First-principles data

r²SCAN run on TaAs [I41md] finished: unit cell volume = 139.0 Å³, number of atoms in the cell = 8
PBE run on Ta4Os4Ir5Pt3 [P-42m] finished: cell volume = 243.7 Å³, number of atoms in the cell = 16
HSE06 run on Au1 Ni1 Y1 [Imma] finished: volume of the conventional unit cell = 217.2 Å³, number of formula units Z = 4
r²SCAN run on Co1 Ni5 Si3 [Amm2] finished: cell volume V (18 atoms) = 192.2 Å³, volume per atom = 10.68 Å³